Computed values

CaMg2SbAs in P3m1
functional: PBEsol
volume of the unit cell: 126.8 Å³
number of formula units Z: 1

Ba3Y2O6 in I4/mmm
functional: r²SCAN+rVV10
volume of the unit cell: 405.9 Å³
number of atoms in the cell: 22
volume per atom: 18.45 Å³

trigonal K2RhO2F in P-3m1, No. 164
functional: SCAN+rVV10
volume of the unit cell: 82.34 Å³
number of formula units Z: 1

orthorhombic MgIr3 in Imm2, No. 44
functional: HSE06
volume of the unit cell: 113.5 Å³
number of formula units Z: 2
volume per atom: 14.19 Å³